Computed values

[r2SCAN] LiAsSe2 (space group Cc): directionally averaged hole effective mass (harmonic mean) = 0.586 m₀
[r2SCAN+U] MnCm2O4 (space group I4/mmm): D_calc = 10.40 g/cm³, energy relative to the most stable decomposition products = 99 meV/atom